Simulation summary

HSE06 predicts that a random substitutional alloy of Cu₀.₉Ag₀.₁GaTe₂ (space group I4̄2d) has a computed electronic band gap of 1.36 eV.
HSE06 predicts that Pt₂Sr₂Ge (space group Fdd2) has a computed electronic band gap of 0.00 eV.
When PtSe2 (1T, P-3m1) is measured, the band gap is 0.62 eV (film, bilayer, scanning tunneling spectroscopy). MVS predicts that PtSe₂ (space group Fd3̄m) has a computed electronic band gap of 1.30 eV.
PBEsol+U gives Zn₃MgSe₄ (space group Pm) a computed electronic band gap of 1.72 eV.
Experimentally, unstrained CdS (β) has a band gap of 2.5 eV (single crystal). HISS+SOC gives CdS (space group P3m1) (using the HgS cell parameters) a computed electronic band gap of 2.52 eV.
DD-r2SCANH with spin-orbit coupling predicts that Ga₂BaAs₂ (space group P2₁/c) has a computed electronic band gap of 1.80 eV.
OFR2 predicts that Cu₄Pt₃ (space group R3m) has a computed electronic band gap of 0.00 eV.
HSE06 predicts that AgBC₄N₄ (space group P4̄3m) (-3% uniaxial deformation along [001]) has a computed electronic band gap of 5.90 eV.
r²SCAN predicts that Zn₄Au₉Ag₂ (space group P3̄m1) has a computed electronic band gap of 0.00 eV.
LDA predicts that Mn₂Mg₂SeTe₃ (space group P4̄m2) (remark: not the ground state; doubtful: the gap is so narrow that the bands may be crossed or inverted) has a computed electronic band gap of 0.13 eV.
HSE06 predicts that CuFrF₄ (space group P4/mbm) has a computed electronic band gap of 3.68 eV.
GLLB-SC gives PbCa₃F₈ (space group Pm3̄m) (+1.6% (001) biaxial strain, out-of-plane dimension fixed) a computed electronic band gap of 8.32 eV.
Measurements on ZnSnAs2 (I-42d) find a band gap of 0.7 eV. G0W0@r2SCAN gives chalcopyrite ZnSnAs2 (space group I-42d) (on the r2SCAN+rVV10 structure) a computed electronic band gap of 0.68 eV.
HSE06 gives delta-Ni₃Nb (-2% uniaxial deformation along [100]) a computed electronic band gap of 0.00 eV.
HSE06 predicts that ZnMg₃O₄ (space group Imm2) (pressurized to 4 GPa) has a computed electronic band gap of 4.34 eV.
HSE06 gives C₁₁H₁₂NO₅P (space group P2₁) a computed electronic band gap of 4.50 eV.